Formula  Symmetry  Functional  Result
monoclinic As4Hf3Pd4  Pm, No. 6  HSE06+SOC  number density of carriers of each sign without doping at 300 K 1.7e+20 cm⁻³; number density of carriers of each sign without doping at 600 K 2e+20 cm⁻³; number density of carriers of each sign without doping at 900 K 2.6e+20 cm⁻³
tetragonal AgNi3Sb4Sr2  P-4m2, No. 115  DFT (r2SCAN)  Ni 3d electron count per atom (filled states) 9.0; occupied Ni 3d band centre relative to EF -1.69 eV; Ag 4d electron count per atom (filled states) 9.8; occupied Ag 4d band centre relative to EF -5.38 eV; Sb 5s electron count per atom (filled states) 1.7; occupied Sb 5s band centre relative to EF -9.72 eV
tetragonal Br2Li4O  I4/mmm, No. 139  r2SCAN+D3(BJ)-ATM  formation energy from the elements -1.94 eV atom⁻¹
Au2WSe  R-3m  DFT-PBEsol  minimum optical phonon frequency ω_min at the Γ point (imaginary modes negative) 25.01 cm-1